Computed values

[r2SCAN with HSE06 band edges] AgGaGeS4 [I-4], Ga vacancy, in the growth that favours it most (remark: further charges may be stable): defect formation enthalpy with the Fermi energy at midgap = 2.12 eV
[r2SCAN with HSE06 band edges] La2GaN3 [C2/c], native La interstitial, atomic chemical potentials pinned by the products of host decomposition (remark: further charges may be stable): defect formation enthalpy with the Fermi energy at midgap = 4.81 eV
[r2SCAN+rVV10 with HSE06 band edges] Cd4Te2SeS [I-42m], Te-site vacancy, in the growth regime where the defect forms most readily (remark: further charges may be stable): defect formation enthalpy with the Fermi energy at midgap = 1.41 eV
[r2SCAN with HSE06 band edges] ordered In1.5Ga0.5O3 [R-3], O-site vacancy, Wyckoff position 18f (0.02, 0.2, 0.4), at the chemical potential limit most favorable to the defect (remark: further charges may be stable): defect formation enthalpy with the Fermi energy at midgap = -1.16 eV
[r2SCAN with HSE06 band edges] ordered GaAs0.75P0.25 [P-43m], Mg dopant on a Ga site, in the growth regime where the defect forms most readily: defect formation enthalpy with the Fermi energy at midgap = 0.33 eV
[r2SCAN with HSE06 band edges] Cu2CdSiSe2S2 [C2], Cu-site vacancy, in the growth regime where the defect forms most readily: defect formation enthalpy with the Fermi energy at midgap = 0.21 eV
[r2SCAN with HSE06 band edges] TiSiO4 [F-43m], H interstitial, in the growth regime where the defect forms most readily: defect formation enthalpy with the Fermi energy at midgap = 1.17 eV
[r2SCAN+rVV10 with HSE06 band edges] SrAuScTe3 [P2_1/m], Te-site vacancy, Wyckoff position 2e (0.71, 0.25, 0.46), at the chemical potential limit most favorable to the defect (remark: further charges may be stable): defect formation enthalpy with the Fermi energy at midgap = 1.33 eV